Within PBE+D3, ilmenite sodium bismuthate is found to have a ΔE_f of -1.2 eV per atom.